1. orthorhombic lead mercury fluoride Pb2HgF6 (No. 64): HSE06 calculated band gap Eg 4.10 eV
2. monoclinic sodium aluminum oxide Na17Al5O16 (No. 8): HSE06 calculated band gap Eg 4.12 eV
3. fluorite-type AuIn2: r2SCAN ρ(300 K) 7.8 uOhm cm [measured: resistivity 6.3 μΩ cm (273 K)]
4. orthorhombic Ba3Al2GeSi (No. 44): r2SCAN second-order elastic constant C11 91.5 GPa, second-order elastic constant C12 14.2 GPa, second-order elastic constant C13 18.1 GPa, second-order elastic constant C22 67.3 GPa, second-order elastic constant C23 23.6 GPa, second-order elastic constant C33 61.9 GPa